First-principles data

r2SCAN+rVV10 predicts that VW2Se4Te2 (P3m1, no. 156) has a cell volume V of 205.6 Å³, a number of atoms in the cell of 9 and a volume per atom of 22.85 Å³.
DFT-r2SCAN gives Hf6MoW2Pd3 (Cmmm) a volume of the conventional unit cell of 435.0 Å³ and a number of formula units Z of 2.
DFT-r2SCAN gives YSc3(BO3)4 (R32, no. 155) a conventional cell volume (hexagonal axes) of 647.4 Å³ and a number of atoms in the cell of 60.
PET-MAD-S 1.6 (machine-learned potential) gives the yttrium niobium iridium antimonide YNbIr2Sb2 (Pmn21, no. 31) a unit cell volume (12 atoms) of 260.4 Å³.
DFT-PBE predicts that the lead germanide PbGe (F-43m, no. 216) has a volume of the unit cell of 265.3 Å³ and a number of atoms in the cell of 8.
GFN1-xTB (tight binding) predicts that Ti2SSe3 (P3m1, no. 156) (remark: doubtful: it relaxed to a cell whose proportions differ from the given one's by over 8%) has a volume of the unit cell (6 atoms) of 112.2 Å³.
MACE-MPA-0 (machine-learned potential) gives the U-Pd-Cu compound UPdCu4 (F-43m, no. 216) a volume of the conventional unit cell of 354.7 Å³ and a number of atoms in the cell of 24.
DFT-r2SCAN gives the Na-Pd-Hg compound NaPd3Hg5 (P6/mmm, no. 191) a conventional cell volume (9 atoms) of 200.6 Å³.